SrCrO4 in P21/c, at 300 K by DFT (r2SCAN) => median free path (heat carriers) 7.9 nm, median speed (heat carriers) 2.3 km/s, median lifetime (heat carriers) 2.7 ps
triclinic In2 S1 Te3 Zn1 in P1, triclinic, at 600 K by r2SCAN+rVV10 => median free path (heat carriers) 37 nm, median speed (heat carriers) 1.7 km/s, median lifetime (heat carriers) 19 ps